Formula & Space group & Case & Theory & Remark & Result \\
\hline
InGa$_3$Sb$_2$As$_2$ & R3m & - & r2SCAN & - & minimum optical phonon frequency ω$_{min}$ at the Γ point (imaginary modes negative) 37.40 cm-1 \\
MgPt$_3$Cu$_2$ & Cmmm & - & r2SCAN & - & Drude plasma energy ħΩ_p 5.94 eV; root-mean-square Fermi velocity 7.04 ×10⁵ m/s; ρ$_0$ × λ 10.6 ×10⁻¹⁶ Ω m²; min. plasma freq. 4.91 eV; largest intraband plasma frequency 6.64 eV; ρ × λ (best axis) 8.65 ×10⁻¹⁶ Ω m² \\
B4CrLa & Pbam, orthorhombic & - & r2SCAN & - & bulk modulus B$_0$ 178 GPa \\
Au(111) on Sr-ended SrHfO3(010) (orthorhombic perovskite structure) & - & - & r2SCAN+rVV10 & this method failed a lab check: a work of adhesion's change between two substrates & work of separation (WoS) 0.79 J m-2; interfacial work of adhesion (bounded above by 2γ of the metal) 0.79 J m-2; θ$_c$ 111 ° \\
BaNiO3 & P63mc & +1.5% uniaxial strain along [11-20] & HSE06+BSE & - & photon energy of the first optically allowed exciton resonance 2.856 eV \\
Mg$_2$Cd$_3$Te$_5$ & I-4m2 & +2.4% uniaxial strain along [100] & PBEsol & without LO-TO splitting & ω$_{max}$(Γ) 268 cm-1 \\
double perovskite LiSm$_2$OsO$_6$ & - & - & r2SCAN & - & Bader partial charge averaged over Li sites 0.90 e; Bader partial charge averaged over Sm sites 2.21 e; Bader partial charge averaged over Os sites 2.25 e; Bader partial charge averaged over O sites -1.26 e \\
AgInP$_2$Se$_6$ & P-31c & vacant In site, in the growth that favours it most & r2SCAN+rVV10 with HSE06 band edges & - & formation energy with the Fermi level at midgap 0.90 eV \\
YScIrCu & F-43m & - & r2SCAN & - & number of 3d electrons per copper atom in filled states 9.7; Cu 3d-band center vs. E$_F$ (occupied states) -3.24 eV \\
Mg2NiCuGa4 & Amm2 & - & r2SCAN & - & bulk modulus B$_0$ 91 GPa \\
Li$_6$Ir$_2$Ge & R-3m & - & r2SCAN & - & density of electronic states at ε$_F$ 0.37 per eV per atom \\
CoAuSn$_2$ & P-3m1 & - & r2SCAN-L & doubtful: it includes the strain energy of another functional's geometry & formation energy -0.05 eV per atom \\
Mg$_2$Ag$_5$In$_2$ & Amm2 & - & r2SCAN & - & V$_{zz}$(Mg) 0.59 ×10²¹ V/m²; (V$_{xx}$ − V$_{yy}$)/V$_{zz}$ at the Mg site 0.01; unsigned quadrupole coupling constant (QCC) of Mg 2.86 MHz; highest-frequency Mg NQR line 0.858 MHz \\
Ca$_2$MgPtO$_6$ & P2$_1$/c & at 600 K & r2SCAN & - & median mean free path of heat-carrying phonons 14 nm; median velocity of the phonons responsible for heat conduction 3.2 km s⁻¹; median phonon lifetime (heat-carrying modes) 4.0 ps \\
rutile RuO$_2$(110)/cubic AgCl(100) junction & - & - & r2SCAN+rVV10 & this method failed a lab check: work of separation & work of interfacial separation 0.891 J m-2 \\
YCuSc$_4$S$_8$ & R3m & - & r2SCAN & - & V$_{zz}$(Y) -1.28 ×10²¹ V/m²; (V$_{xx}$ − V$_{yy}$)/V$_{zz}$ at the Y site 0.00; V$_{zz}$(Cu) 0.21 ×10²¹ V/m²; (V$_{xx}$ − V$_{yy}$)/V$_{zz}$ at the Cu site 0.00; unsigned quadrupole coupling constant (QCC) of Cu 1.10 MHz; highest-frequency Cu NQR line 0.551 MHz \\
Sc$_2$AgZn$_3$ & Pmm2 & - & r2SCAN & - & smallest zinc–zinc separation d$_{min}$ 2.49 Å; first-neighbor distance r(Ag–Zn) 2.57 Å; first-neighbor distance r(Sc–Zn) 2.95 Å \\
PtCuZnAl & F-43m & - & r2SCAN & - & Drude plasma energy ħΩ_p 8.54 eV; root-mean-square Fermi velocity 12.0 ×10⁵ m/s; ρ$_0$ × λ 8.19 ×10⁻¹⁶ Ω m² \\
rutile-type chromium(IV) oxide & - & - & Boltzmann equation in r2SCAN+U & without scattering by electrons or spins & lattice thermal conductivity anisotropy κ$_{max}$/κ$_{min}$ at 300 K (r2SCAN+U, BTE) 1.72; lattice thermal conductivity along the least conductive direction at 300 K (BTE, r2SCAN+U) 30.85 W/(m K); r2SCAN+U direction-averaged lattice thermal conductivity κ$_L$ at 300 K 38.27 W/(m K) \\
half-Heusler LiMgBi & - & at 300 K & r2SCAN+rVV10 & - & cubic anharmonicity of the forces at classical thermal amplitudes as a percentage of the harmonic term 24; Γ$_{4ph}$ as a percentage of Γ$_{total}$ for heat-carrying phonons 10; percentage contribution of tunneling to thermal conductivity 1 \\
Ag$_2$BeSnSe$_4$ & I-4 & neutral vacant Be site, Be-rich & r2SCAN+rVV10 & - & ΔE$_f$ without atomic relaxation 3.13 eV \\
Mg$_2$SiGeO$_6$ & Cm & - & MACE-MPA-0 (machine-learned potential) & doubtful: it relaxed to a cell whose proportions differ from the given one's by over 8% & arithmetic mean of the Voigt and Reuss shear moduli 39.25 GPa; VRH-averaged elastic modulus E 98.88 GPa; largest normal-mode wavenumber at the simulation cell's Brillouin-zone center 972.3 cm-1; Poisson's ratio (Voigt–Reuss–Hill average) 0.260; longitudinal sound speed in the polycrystalline material 5.844 km s⁻¹; aggregate shear-wave velocity V$_S$ 3.330 km s⁻¹ \\
Ti$_2$Pt$_2$GeSn & R3m & - & rSCAN & - & electron effective mass m* 0.60 mₑ \\
H$_3$PO$_3$ & Pna2$_1$ & - & r2SCAN+rVV10 & - & E$_{hull}$ 6 meV/atom; energy of cohesion 4.13 eV per atom; D$_{calc}$ 1.96 g/cm3 \\
LaZn$_2$PN$_4$ & I-42m & at 600 K & r2SCAN & - & ω at 50% κ$_{ph}$ accumulation (100 nm grains) 80 cm-1; ω at 90% κ$_{ph}$ accumulation (100 nm grains) 287 cm-1 \\
YRhAl$_5$ & P4/mmm & neutral vacant Rh site, 56-atom cell & PBEsol & doubtful & mean density of states in a window of roughly ±0.4 eV centred on E$_F$ 0.271 states/eV per atom \\
MnFeCo$_3$PtNi$_2$ & P2/m & +2.4% biaxial strain in the (001) plane & PBEsol+DMFT & - & largest long-lived d-shell local moment in the paramagnetic state 3.347 μB; largest instantaneous d-shell moment m$_{inst}$ 3.559 μB \\
Sr3ZnPtO6 & R-3c & - & r2SCAN & - & V$_{zz}$(Sr) 3.75 ×10²¹ V/m²; (V$_{xx}$ − V$_{yy}$)/V$_{zz}$ at the Sr site 0.15; unsigned quadrupole coupling constant (QCC) of Sr 27.7 MHz; highest-frequency Sr NQR line 4.60 MHz; V$_{zz}$(Zn) -3.72 ×10²¹ V/m²; (V$_{xx}$ − V$_{yy}$)/V$_{zz}$ at the Zn site 0.00 \\
Nb$_4$Mo$_3$Pt & Pmmm & - & MACE-MPA-0 (machine-learned potential) & - & atomic volume 16.9 A^3/atom \\
Ti4NbCo3 & Pmmm & - & r2SCAN & - & T$_C$ 426 K; mean-field estimate of the ordering temperature 546 K; Curie–Weiss temperature 546 K \\
Zn2NiTeO6 & C2/c & - & r2SCAN+U & - & magnetic moment per atom 0.20 μB per atom \\
Rb2CaUS4 & P2/m & - & r2SCAN+rVV10 & - & formation energy -1.91 eV per atom \\